Computed values

* D019 MoCo3, (10-10) surface plane, top layer 2 Co, then MoCo: r2SCAN Co surface-atom displacement along the outward normal, referenced to the slab center -0.02 angstrom
* SrNiTeO6 in P312: HLE16 (remark: doubtful) one-third of the trace of the high-frequency dielectric tensor 5.359, long-wavelength index of refraction (isotropic average) 2.315
* CaRuGa2 in P4/mmm: PBEsol ρ0λ averaged over transport directions 18.05 10⁻¹⁶ Ω m², ρ0λ within the basal plane 18.15 10⁻¹⁶ Ω m², ρλ figure of merit for c-axis transport 17.86 10⁻¹⁶ Ω m², Voigt-Reuss-Hill Poisson ratio ν_VRH 0.247, aggregate compressional wave velocity VP 5.051 km/s, shear sound speed (polycrystalline) 2.926 km/s
* Sc5AsSe4 in Immm: r2SCAN superconducting pairing gap 0.48 meV, spread in the pairing gap Δ 64 %, London length λL 48 nm, superconducting coherence length 170 nm, renormalized Sommerfeld coefficient γ0(1 + λep) 21 mJ/(K² mol of formula units), electronic density of states N(EF) for both spin directions 0.54 per eV per atom
* ordered YSb0.25As0.75 in Cmmm: r2SCAN+rVV10 density of states at the Fermi level with spin-orbit coupling 0.09 per eV per atom
* 2H-copper(I) aluminate in P63/mmc, +1.6% uniaxial strain along [11-20]: HSE06 calculated band gap 3.47 eV
* TbTmGeCl2 in P3m1: r2SCAN+rVV10 electron eff. mass (ab plane) 0.21 m_0, conduction-band effective mass along c 0.97 m_0
* Ag6Zn6In in Immm: r2SCAN K0 93 GPa